{"formula": "orthorhombic ZnCuKF6", "sg": "No. 74", "xc": "r2SCAN", "remark": "has imaginary modes", "most imaginary phonon frequency [cm-1]": -55, "highest phonon frequency [cm-1]": 586, "highest longitudinal phonon frequency at gamma [cm-1]": 580}
{"formula": "CsTl5Br6", "sg": "C2/m", "xc": "r²SCAN+rVV10", "energy above hull [meV/atom]": 41, "cohesive energy [eV/atom]": 2.88, "density [g/cm³]": 6.02, "formation energy with spin-orbit coupling [eV/atom]": -1.026}
{"formula": "tetragonal SnBeAg2S4", "sg": "No. 82", "case": "holes", "xc": "HSE06 with spin–orbit coupling", "Seebeck coefficient at 600 K (doping 1e+18 per cm³) [μV/K]": 758, "Seebeck coefficient at 600 K (doping 1e+19 per cm³) [μV/K]": 560, "Seebeck coefficient at 600 K (doping 1e+20 per cm³) [μV/K]": 364, "Seebeck coefficient at 600 K (doping 1e+21 per cm³) [μV/K]": 177}
{"formula": "Ba2Mo3As3", "sg": "P-6m2", "case": "neutral As vacancy, site 3j at 0.49 0.51 0, As-rich", "xc": "r2SCAN", "unrelaxed formation energy [eV]": 3.57, "change of net moment [μB]": 0.0}